First-principles data

compound; space group; system; method; remark; result; expt.
PdCs2C2; #164; -; r²SCAN; -; "centroid of the Cs-projected phonon DOS 53 cm^-1; centroid of the Pd-projected phonon DOS 121 cm^-1; centroid of the C-projected phonon DOS 602 cm^-1"; -
melt-quenched amorphous 64.7SiO2·17.6Al2O3·17.6ZnO; -; -; r²SCAN with HSE06's shift; a learned potential made the glass; "theoretical band gap energy by the Tauc method 4.965 eV; RI at 633 nm 1.562"; -
IrRuSrGe2; #119; -; r²SCAN; -; "strontium 4d density of states at the Fermi energy per eV per strontium atom 0.33; ruthenium 4d density of states at the Fermi energy per eV per ruthenium atom 0.76; iridium 5d density of states at the Fermi energy per eV per iridium atom 0.33; germanium 4s density of states at the Fermi energy per eV per germanium atom 0.052; germanium 4p density of states at the Fermi energy per eV per germanium atom 0.23"; -
Al3RhMg3Si2; #189; -; GGA-PBEsol; -; resistivity ρ at 300 K 16 micro-ohm cm; -
ZnGeO3; #38; -; r²SCAN; -; frequency of the lowest Γ-point optical mode (negative values denote imaginary frequencies) 48.95 cm^-1; -
Pt2CoHf3Ge3; #38; -; r²SCAN-L; doubtful: it includes the strain energy of another functional's geometry; formation energy per atom -0.7 eV atom⁻¹; -
Ca3Sr8; #12; -; r²SCAN; -; formation energy per atom 0.0 eV atom⁻¹; -
MnS2; #166; -; r²SCAN+rVV10; -; shortest Mn–S bond length 2.34 angstrom; -
Al2MgO4 spinel; #227; -; a fit to the RPA's screening (on r²SCAN's bands); -; range-separation parameter μ 1.47 Å⁻¹; -
Cd4Pt2Sr; #136; -; r²SCAN; -; "shear modulus 23.9 GPa; elastic modulus 65.3 GPa; Poisson's ratio 0.37; mass density 10 g/cm3; inverse volume compressibility 79.4 GPa; A^U 0.17"; -
ZnSn2PbS4; #8; -; GGA-PBEsol; -; formation energy per atom -0.5 eV atom⁻¹; -
GaZnPd2Ca2; #72; -; r²SCAN; -; "shortest Pd–Ga bond length 2.55 angstrom; shortest Pd–Zn bond length 2.58 angstrom; shortest Ca–Pd bond length 3.14 angstrom"; -
Ga2PbI2Br2; #12; -; r²SCAN+rVV10 shifted to the HSE06 gap; -; "direct absorption edge (α = 1 μm⁻¹) 2.88 eV; theoretical offset of the absorption onset above the band gap 0.12 eV; direct absorption edge (α = 10 μm⁻¹) 3.31 eV; α_direct at λ = 589 nm 0.00 per μm; maximum theoretical PV efficiency for a 0.5-micrometer-thick absorber (direct absorption only) 5.6 %"; -
AlIr2ZrLa; #119; -; r²SCAN; -; "EFG tensor eigenvalue Vzz for La 10.6 ×10²¹ V/m²; electric field gradient asymmetry η at the lanthanum nucleus 0.00; La quadrupolar coupling constant CQ (absolute value) 53.0 MHz; highest ν_NQR(La) 11.4 MHz; EFG tensor eigenvalue Vzz for Zr 6.18 ×10²¹ V/m²; electric field gradient asymmetry η at the zirconium nucleus 0.00"; -
Mo3VS8; P63/mmc; -; GGA-PBEsol; -; theoretical energy band gap 0.0 eV; -
Mn2Fe7Si3; P-3m1; (0001) surface; r²SCAN; -; surface energy σ 2.1 J/m2; -
Zn2Cd2NaP3; #166; at 300 K; r²SCAN; -; "lattice component of thermal conductivity (κl) 3.1 W/mK; monoisotopic lattice thermal conductivity 3.2 W/mK; lattice thermal conductivity at a grain size of 100 nm 2.4 W/mK; phonon thermal diffusivity 1.7 mm²/s; heat capacity at constant volume (Cv) 1.85 MJ/(m³ K); heat-capacity-weighted phonon–phonon linewidth in per cent of frequency 3.6"; -
Ag(C4H4N2)(NO2); C2/c; holes; HSE06 + spin-orbit coupling; -; "Seebeck coefficient at 900 K and a carrier concentration of 1e+18 cm⁻³ 768 uV/K; Seebeck coefficient at 900 K and a carrier concentration of 1e+19 cm⁻³ 570 uV/K; Seebeck coefficient at 900 K and a carrier concentration of 1e+20 cm⁻³ 372 uV/K; Seebeck coefficient at 900 K and a carrier concentration of 1e+21 cm⁻³ 178 uV/K"; -
PtCo4Ti; #216; -; GGA-PBEsol; -; formation energy per atom -0.3 eV atom⁻¹; -
Re2Hf; #194; (10-10)-oriented surface; r²SCAN; -; surface energy σ 3.0 J/m2; -
EuHAsO4; #13; -; r²SCAN; -; "EFG tensor eigenvalue Vzz for Eu 8.88 ×10²¹ V/m²; electric field gradient asymmetry η at the europium nucleus 0.54; Eu quadrupolar coupling constant CQ (absolute value) 194 MHz; highest ν_NQR(Eu) 55.3 MHz; EFG tensor eigenvalue Vzz for H 0.43 ×10²¹ V/m²; electric field gradient asymmetry η at the hydrogen nucleus 0.99"; -
Ni8Si2P; #12; -; r²SCAN; -; "average partial charge on nickel by Bader partitioning -0.10 e; average partial charge on silicon by Bader partitioning 0.54 e; average partial charge on phosphorus by Bader partitioning -0.30 e"; -
PtRhCoHf; #47; -; r²SCAN; -; "interband imaginary permittivity ε″ at 0.5 eV 14; interband imaginary permittivity ε″ at 0.75 eV 19; interband imaginary permittivity ε″ at 1 eV 19; interband imaginary permittivity ε″ at 1.25 eV 21; interband imaginary permittivity ε″ at 1.5 eV 20; interband imaginary permittivity ε″ at 2 eV 25"; -
SnCa7N6; #72; -; r²SCAN; -; "rms displacement of N along the a axis at 298 K 0.087 angstrom; u_rms(N) along b at 298 K 0.091 angstrom; root-mean-square displacement of nitrogen along the c axis at 298 K 0.106 angstrom"; -
Zn11CuLa; #12; -; r²SCAN; -; "elastic modulus c44 83.0 GPa; elastic modulus c55 52.2 GPa; elastic modulus c66 45.6 GPa; elastic modulus c15 0.4 GPa; elastic modulus c25 -0.7 GPa; elastic modulus c35 -1.3 GPa"; -
Dy2SmLi3S6; #12; -; r²SCAN; 4f levels left out; "formation energy relative to the convex hull 1 meV/atom; mass density 4.60 g/cm3"; -
Sc2Ti2CBi2; #139; -; r²SCAN; -; "average Bader volume of Sc 12.3 Å³; average Bader volume of Ti 11.5 Å³; average Bader volume of C 14.9 Å³; average Bader volume of Bi 38.2 Å³"; -
C2H8NNaO6P2; #2; point defect V(Na); r²SCAN+rVV10 with HSE06 band edges; further charges may be stable; "ZPL energy for electron capture by the 0 charge state 5.20 eV; Franck–Condon shift for electron capture at charge 0 1.87 eV; average phonon energy ⟨ħω⟩ for electron trapping at a defect of charge 0 106 meV; lower bound on the electron–phonon coupling strength (Huang–Rhys S) for electron capture at defect charge 0 17.7; classical barrier for nonradiative electron capture in the 0 charge state 1.48 eV; emission peak energy for radiative electron capture in charge state 0 3.33 eV"; -
4H-SiC; -; (F(C)–N(C)) defect complex; HSE; "F_C–N_C(+4) may not be converged; shallow levels aren't counted"; highest stable q 4 e; -
Sr4YSe5; I4/m; neutral Sr interstitial, 30-atom cell; DFT-LDA; -; density of states within about 0.4 eV of the Fermi energy 0.348 states/eV per atom; -
ThMn12-type Be12Ti; -; -; r²SCAN; -; "dν/dP of the highest-wavenumber mode 8.1 cm-1/GPa; mode Grüneisen parameter γ of the highest optical phonon 1.21; lowest mode Grüneisen constant from 50 cm-1 upwards 0.87; bulk modulus (K) 128 GPa"; bulk modulus 117 GPa (D2b)
Pd2CuAg; R3m; -; r²SCAN; -; maximum ρλ over the transport axes 14.7 ×10⁻¹⁶ Ω m²; -